Computed values

TiNb11 (Cmmm), -3% uniaxial strain along [100] by DFT (r2SCAN) (remark: doubtful: the k-mesh, or the interpolation on it, may be too coarse) => minimum first-shell distance around Nb 2.793 angstrom